Task: estimate the the RPA on the spins' coupling (on r2SCAN+U's orbitals) result for Fe2TiO5 (space group Cmcm, no. 63).
Answer: RPA ferromagnetic stabilization energy -113 meV per magnetic atom

Task: estimate the the RPA on the spins' coupling (on r2SCAN+U's orbitals) result for Cu3Be2O5 (space group P4_2/mmc, no. 131).
Answer: RPA ferromagnetic stabilization energy -11 meV per magnetic atom

Task: estimate the the RPA on the spins' coupling (on r2SCAN+U's orbitals) result for Mo2O3 (space group Pbcn, no. 60).
Answer: RPA ferromagnetic stabilization energy -233 meV per magnetic atom